First-principles data

Nb6Ni7 (space group R-3m) | r2SCAN | average Bader charge of Nb: 0.72 e | average Bader charge of Ni: -0.61 e
Mg4Ni5Sn6 (space group R3m) | r2SCAN | average Bader charge of Mg: 1.57 e | average Bader charge of Ni: -1.05 e | average Bader charge of Sn: -0.17 e
Sr₄Ca₅La (space group P4/mmm) | r2SCAN | average Bader charge of Sr: 0.77 e | average Bader charge of Ca: -0.34 e | average Bader charge of La: -1.41 e
Y3FeGe3 (space group C2/m) | r2SCAN | average Bader charge of Y: 1.56 e | average Bader charge of Fe: -0.20 e | average Bader charge of Ge: -1.50 e
Cs₂SnIBrCl₂ (space group I4mm) | r2SCAN+rVV10 | average Bader charge of Cs: 0.86 e | average Bader charge of Sn: 1.24 e | average Bader charge of I: -0.72 e | average Bader charge of Br: -0.74 e | average Bader charge of Cl: -0.75 e
ScCmO₄ (space group P4/mmm) | r2SCAN | average Bader charge of Sc: 2.15 e | ⟨q_Bader⟩(Cm): 2.39 e | average Bader charge of O: -1.14 e
Tm₂Zn₁₇ (space group P6₃/mmc) | r2SCAN | average Bader charge of Tm: 1.56 e | average Bader charge of Zn: -0.18 e
Y₁₂Cu₅Al (space group Immm) | r2SCAN | average Bader charge of Y: 1.06 e | average Bader charge of Cu: -2.03 e | average Bader charge of Al: -2.58 e
La₈IrIn₂ (space group C2/m) | r2SCAN | average Bader charge of La: 0.75 e | average Bader charge of Ir: -2.43 e | average Bader charge of In: -1.78 e
barium ethanedioate (space group P1̄) | r2SCAN | average Bader charge of Ba: 1.71 e | average Bader charge of C: 1.74 e | average Bader charge of O: -1.30 e
Cs₅U₂S₄ICl₈ (space group Immm) | r2SCAN+rVV10 | average Bader charge of Cs: 0.86 e | average Bader charge of U: 2.23 e | average Bader charge of S: -0.53 e | average Bader charge of I: -0.78 e | average Bader charge of Cl: -0.73 e
Ca₅YPd₆ (space group Cmmm) | r2SCAN | average Bader charge of Ca: 1.33 e | average Bader charge of Y: 1.67 e | average Bader charge of Pd: -1.39 e
Ca₄PtAg (space group P4/mmm) | r2SCAN | average Bader charge of Ca: 1.25 e | average Bader charge of Pt: -2.74 e | average Bader charge of Ag: -2.26 e
FrReBr₆ (space group C2/c) | r2SCAN+rVV10 | average Bader charge of Fr: 0.86 e | average Bader charge of Re: 1.57 e | average Bader charge of Br: -0.41 e
ScTiGa₂ (space group P4/mmm) | r2SCAN | average Bader charge of Sc: 1.33 e | average Bader charge of Ti: 0.91 e | average Bader charge of Ga: -1.12 e
MgPd₃Au₂ (space group P6̄2m) | r2SCAN | average Bader charge of Mg: 1.64 e | average Bader charge of Pd: -0.24 e | average Bader charge of Au: -0.47 e